Simulation summary

crystal & symmetry & theory & remark & M$_{tot}$ per f.u. [Bohr magnetons] \\
\hline
NaBa2O2Br & Imm2 & r2SCAN+rVV10 & - & 0.00 \\
B$_2$Co$_5$CrSc$_2$ & P4/mbm & r2SCAN meta-GGA & - & 0.57 \\
Ni2Si & I4/mmm & r2SCAN meta-GGA & - & 0.00 \\
Co$_2$Ga$_4$Li & I4/mmm & DFT (PBE) & - & 0.00 \\
ZnBe3Te4 & I-43m & r2SCAN meta-GGA & - & 0.00 \\
foordite Nb$_2$O$_6$Sn & - & r2SCAN+rVV10 & - & 0.00 \\
Pb2MgPuO6 & P21/c & r2SCAN+U & - & 2.0 \\
Cs2FeH4 & I4/mmm & r2SCAN+rVV10 & another spin order may be lower & 2.02 \\